Calculated properties

Compound	Space group	System	Method	Remark	Result
Nb5Ir	Cmmm, orthorhombic	P = 4 GPa	DFT (PBEsol)	-	V/N 16.5 A^3/atom
Ga2Te5	Cmc21, orthorhombic	-	r²SCAN+rVV10	-	compression modulus 20 GPa
Li2Nd3In4	Amm2, orthorhombic	-	r2SCAN meta-GGA	4f levels left out	calculated bandgap energy 0.00 eV
Er6Cu16Al7	Fm-3m, cubic	-	r2SCAN meta-GGA	-	EPC constant λ 0.29; proportion of the total e-ph coupling strength λ carried by the three lowest-lying branches 9 %; SC transition temperature with 4f magnetism ignored 0.00 K; Tc (anisotropic gap, no 4f moments) 0.00 K; renormalized Sommerfeld coefficient γ0(1 + λep) 35 mJ/(K² mol of formula units); spin-summed Fermi-level DOS 0.39 per eV per atom
BiSc5Se4	Immm, orthorhombic	-	r2SCAN meta-GGA	-	rigidity modulus 42.9 GPa; Young's modulus 109 GPa; transverse contraction ratio 0.27; D_calc 5.73 g/cm³; bulk modulus 80.9 GPa; AU 1.6
Cu(NO3)2	P-1, triclinic	-	r²SCAN+U+rVV10	-	μ_0M_s 0.12 T
Cs2LiTbCl6	Fm-3m, cubic	-	r²SCAN+rVV10	4f levels left out	formation energy relative to the convex hull 0.0 meV/atom; D_calc 3.80 g/cm³
Nb2SiTe4	P-1, triclinic	-	r²SCAN+D4	-	exfoliation energy 16.6 meV Å⁻²
HfAgZn	P4/nmm, tetragonal	neutral hafnium-site vacancy, periodic cell with 24 atoms	optB88-vdW	-	electronic density of states near the Fermi level (within about 0.4 eV) 0.542 states/eV per atom
LaScNi2Ge2	P-3m1, trigonal	-	r2SCAN meta-GGA	-	average atomic basin volume of lanthanum from Bader analysis 22.8 Å^3; average atomic basin volume of scandium from Bader analysis 10.2 Å^3; average atomic basin volume of nickel from Bader analysis 16.4 Å^3; average atomic basin volume of germanium from Bader analysis 21.4 Å^3
BaCuSF	P4/nmm, tetragonal	antisite sulfur on the fluorine sublattice	r²SCAN with HSE06 band edges	further charges may be stable	trap level Et − Ev (0/−1) 0.15 eV; trap depth Ec − Et (0/−1) 2.61 eV
NiRuIr	Ama2, orthorhombic	-	r2SCAN meta-GGA	-	DOS(EF) 1.22 per eV per atom
CaV2O5	Pmmn, orthorhombic	at 600 kelvin	r²SCAN+U	-	median mean free path of heat-carrying phonons 4.7 nm; median velocity of the phonons responsible for heat conduction 3.1 km s⁻¹; median phonon lifetime (heat-carrying modes) 1.6 ps
MgPdCuGe	F-43m, cubic	-	DFT (PBEsol)	-	elastic constant C44 44.25 GPa; Poisson's ratio (Hill) 0.420
Cu2NiTeO6	I212121, orthorhombic	-	HSE06, on the structure from r²SCAN+U	-	optical dielectric constant ε∞ calculated with HSE06 4.33
Sc8RuV7O32	C2	-	r2SCAN meta-GGA	-	rigidity modulus 54 GPa; Young's modulus 146 GPa
Au5Ag4Sb	P3m1, trigonal	P = 8 GPa	r2SCAN meta-GGA	-	volumetric change -6.680 %
BiGaO3	R3c, rhombohedral	-	optB86b-vdW	-	V/N 12.2 A^3/atom
SrTb2S4	Pnma, orthorhombic	-	r2SCAN meta-GGA	-	electron Fröhlich parameter αe 1.86; polaron binding energy E_pol (electron) 64 meV; effective mass of the electron polaron 0.78 m₀; Fröhlich polaron coupling constant for holes 2.57; polaron binding energy Ep (holes) 92 meV; average LO phonon energy 34 meV
tetragonal molybdenum disilicide (001) deposited on cubic lead sulfide (100)	-	-	r²SCAN+rVV10	this method failed a lab check: work of separation	work of separation 1.09 J/m²
Y2NiIr4Ge3	P-4m2, tetragonal	-	r2SCAN meta-GGA	-	yttrium electric field gradient (Vzz) 2.23 ×10²¹ V/m²; asymmetry parameter η of the Y EFG tensor 0.89; nickel electric field gradient (Vzz) -1.36 ×10²¹ V/m²; asymmetry parameter η of the Ni EFG tensor 0.00; absolute value of eQV_zz/h at the nickel nucleus 5.32 MHz; frequency of the uppermost Ni NQR line 2.66 MHz
NbOBr2	C2, monoclinic	neutral bromine-site vacancy, 4c position, (x, y, z) = (0.13, 0.04, 0.07), bromine-rich environment	r²SCAN+rVV10	-	formation energy before relaxation 3.49 eV
La2CuAsS5	Cmc21, orthorhombic	-	HSE06 hybrid DFT	-	calculated bandgap energy 1.16 eV
D022 TaPd3	I4/mmm, tetragonal	-	r2SCAN meta-GGA	-	total DOS at the Fermi energy calculated with SOC 0.33 per eV per atom
m-ZrO2	-	niobium-lanthanum pair (Nb_Zr–La_Zr)	r2SCAN meta-GGA	-	trap level Et − Ev (0/−1) 3.39 eV; trap level Et − Ev (−1/−2) 3.90 eV
Sc3Ag3Sb4	I-43d	-	r2SCAN meta-GGA	-	average Bader charge of Sc 1.60 e; average Bader charge of Ag -0.76 e; average Bader charge of Sb -0.63 e
LiSbO2	P21/c	-	HSE06 hybrid DFT	-	calculated Eg (direct) 3.90 eV
Gd3BiO3	C2/m, monoclinic	-	r2SCAN meta-GGA	-	D_calc 8.81 g/cm³; energy above the lowest-energy combination of other phases 8 meV/atom; cohesive energy Ec 6.23 eV atom⁻¹
CaNiCu	Cm, monoclinic	-	r2SCAN meta-GGA	-	orbital-resolved DOS at EF for Ca 3d (eV⁻¹ per Ca atom) 0.27; orbital-resolved DOS at EF for Ni 3d (eV⁻¹ per Ni atom) 0.64; orbital-resolved DOS at EF for Cu 3d (eV⁻¹ per Cu atom) 0.082
NaMoCl6	R-3	-	DFT (PBEsol)	without LO-TO splitting	ω_max(Γ) 360 cm⁻¹
Al2SnS4	Cccm	-	r²SCAN shifted to the HSE06 gap	-	long-wavelength limit of the optical refractive index n∞ 2.56; ε∞ 6.57; n at 589 nm 2.77; static electronic birefringence 0.134; birefringence at 589 nm 0.205; threshold energy for direct absorption of 1 per micrometer 3.09 eV
MgHg5Te6	P3m1	-	SevenNet-0 (machine-learned potential)	-	E_f -0.30 eV atom⁻¹